Computed values

| compound | symmetry | system | method | harmonic heat capacity at 298 K by r2SCAN [J/(mol K)] |
|---|---|---|---|---|
| CsLi2BS3 | Pnma, no. 62 | - | r2SCAN+rVV10, harmonic, at constant volume | 142.1 |
| Cs2Ag2ZrTe4 | C222 | - | r2SCAN+rVV10, harmonic, at constant volume | 219.6 |
| TlPaO3 | Pm-3m, no. 221 | - | r2SCAN, harmonic, at constant volume | 110.5 |
| Al2TeO6 | Pnma, no. 62 | - | r2SCAN, harmonic, at constant volume | 146.7 |
| Hf4AsN4Te | P2/m, no. 10 | - | r2SCAN, harmonic, at constant volume | 202 |
| Hf3GeO8 | I-42m, no. 121 | - | r2SCAN, harmonic, at constant volume | 220 |
| Ta6V7 | R-3m, no. 166 | - | r2SCAN, harmonic, at constant volume | 302 |
| NaAgZn4Sc2O8 | R-3m, no. 166 | - | r2SCAN, harmonic, at constant volume | 320 |
| BaTaO3 | Pm-3m, no. 221 | - | r2SCAN, harmonic, at constant volume | 101.5 |
| Cu15Te8 | P3m1, no. 156 | element: Cu | r2SCAN+rVV10, harmonic, at constant volume | 554 |
| LiNb2Se4 | P-3m1, no. 164 | - | r2SCAN+rVV10, harmonic, at constant volume | 161.7 |
| ScPt2In2 | P63/mmc, no. 194 | element: Sc | r2SCAN, harmonic, at constant volume | 121.0 |